* Hf4Rh5Ir (space group C2/m): r2SCAN energy above hull 12 meV/atom, cohesive energy 6.93 eV/atom, states at Fermi level 0.36 per eV per atom, unenhanced Sommerfeld coefficient 8.4 mJ/(mol K²), density 14.4 g/cm³, formation energy with spin-orbit coupling -0.958 eV/atom
* CrRh5 (space group Cmmm), (010) surface, 11.2 Å film: PBEsol+DMFT electronic heat capacity coefficient γ 40.104 mJ/(mol K²)
* AuNi₆Ir (space group P4/mmm): PBEsol+DMFT electronic heat capacity coefficient γ 53.216 mJ/(mol K²)
* Al₁₆Co₃Y₄ (space group P4/mmm): r2SCAN energy above hull 16 meV/atom, cohesive energy 4.31 eV/atom, states at Fermi level 0.21 per eV per atom, unenhanced Sommerfeld coefficient 11.3 mJ/(mol K²), density 4.01 g/cm³
* 2H-NbSe₂, +4.5% biaxial strain in the (0001) plane: PBEsol+DMFT electronic heat capacity coefficient γ 11.628 mJ/(mol K²) [measured: unstrained NbSe2 (P63/mmc): Sommerfeld coefficient = 20.49 mJ/(mol K²)]
* BiAg₂Ba₅ (space group I4/mcm): r2SCAN energy above hull 24 meV/atom, cohesive energy 2.77 eV/atom, states at Fermi level 0.54 per eV per atom, unenhanced Sommerfeld coefficient 10.24 mJ/(mol K²), density 5.59 g/cm³, formation energy with spin-orbit coupling -0.484 eV/atom
* PdY₂GeSi (space group C2/m): r2SCAN energy above hull 0.0 meV/atom, cohesive energy 5.20 eV/atom, states at Fermi level 0.37 per eV per atom, unenhanced Sommerfeld coefficient 4.35 mJ/(mol K²), density 6.29 g/cm³
* Al₅Ga₈Zn (space group I4̄): r2SCAN energy above hull 125 meV/atom, cohesive energy 2.89 eV/atom, states at Fermi level 0.35 per eV per atom, unenhanced Sommerfeld coefficient 11.5 mJ/(mol K²), density 4.94 g/cm³
* YFe2C2 (space group Fddd): r2SCAN energy above hull 121 meV/atom, cohesive energy 5.86 eV/atom, states at Fermi level 0.61 per eV per atom, unenhanced Sommerfeld coefficient 7.15 mJ/(mol K²), density 6.75 g/cm³
* a-Si₀.₅La₀.₃₃Ti₀.₁₇Ox: r2SCAN+rVV10 (remark: a learned potential made the glass) vibrational entropy at 300 K 2.20 k_B per atom, zero-point energy 83.2 meV/atom
* CuPt₃Co₃ (space group Cm): PBEsol+DMFT electronic heat capacity coefficient γ 127.19 mJ/(mol K²)
* amorphous Mg–Ca–Zr alloy (45 at.% Mg, 36 at.% Ca and 19 at.% Zr): r2SCAN (remark: a learned potential made the glass; the alloy has partly unmixed) states at Fermi level 0.83 per eV per atom, bare Sommerfeld coefficient 2.4 ×10⁻⁴ k_B/K per atom
* Pt₄Mg₃Sc (space group Pmma): r2SCAN energy above hull 7 meV/atom, cohesive energy 5.00 eV/atom, states at Fermi level 0.31 per eV per atom, unenhanced Sommerfeld coefficient 5.84 mJ/(mol K²), density 11.6 g/cm³, formation energy with spin-orbit coupling -0.980 eV/atom
* YCa₃ (space group P4/nmm): r2SCAN energy above hull 36 meV/atom, cohesive energy 2.56 eV/atom, states at Fermi level 1.00 per eV per atom, unenhanced Sommerfeld coefficient 9.48 mJ/(mol K²), density 2.15 g/cm³
* SnGa₄Co₆Ge₃ (space group C2): PBEsol+DMFT electronic heat capacity coefficient γ 26.36 mJ/(mol K²)
* NbTiZr₆ (space group I4/mmm): r2SCAN energy above hull 91 meV/atom, cohesive energy 5.57 eV/atom, states at Fermi level 1.40 per eV per atom, unenhanced Sommerfeld coefficient 26.48 mJ/(mol K²), density 6.51 g/cm³
* Fe₇W₆ μ phase, (101̄1) surface plane, 4.0 Å film: PBEsol+DMFT electronic heat capacity coefficient γ 201.8 mJ/(mol K²)
* Y2Pd3PtAl4 (space group P-4m2): r2SCAN energy above hull 60 meV/atom, cohesive energy 5.02 eV/atom, states at Fermi level 0.66 per eV per atom, unenhanced Sommerfeld coefficient 15.5 mJ/(mol K²), density 7.24 g/cm³, formation energy with spin-orbit coupling -0.959 eV/atom
* Ga₁₂MnY₄ (space group Im3̄m): r2SCAN energy above hull 18 meV/atom, cohesive energy 3.73 eV/atom, states at Fermi level 0.26 per eV per atom, unenhanced Sommerfeld coefficient 10.5 mJ/(mol K²), density 6.57 g/cm³
* Zn₁₂Y (space group I4/mmm): r2SCAN energy above hull 0.0 meV/atom, cohesive energy 1.89 eV/atom, states at Fermi level 0.18 per eV per atom, unenhanced Sommerfeld coefficient 5.5 mJ/(mol K²), density 7.40 g/cm³
* Co₂ScSiB (space group I4mm): r2SCAN energy above hull 22 meV/atom, cohesive energy 5.49 eV/atom, states at Fermi level 0.36 per eV per atom, unenhanced Sommerfeld coefficient 4.20 mJ/(mol K²), density 5.77 g/cm³
* C₄H₁₀CdCl₄F₆N₂ (space group C2/c): r2SCAN+rVV10 vibrational entropy (50 K) 84 J/(mol K), vibrational entropy (100 K) 194 J/(mol K), vibrational entropy (200 K) 362 J/(mol K), vibrational entropy (298 K) 486 J/(mol K), vibrational entropy (600 K) 764 J/(mol K), vibrational entropy (1000 K) 1023 J/(mol K)
* Pt₄Co (space group I4/mmm), +1.6% biaxial strain in the (001) plane: PBEsol+DMFT electronic heat capacity coefficient γ 61.60 mJ/(mol K²)
* In₃Pd₄ (space group I4/mmm), on the lattice of Ag4In3: PBEsol+DMFT electronic heat capacity coefficient γ 6.804 mJ/(mol K²)